non-crystalline indium-selenium-sulfur (15 at.% In, 66 at.% Se and 19 at.% S) / r2SCAN+rVV10 (remark: a learned potential made the glass) / material density 4.37 g/cm^3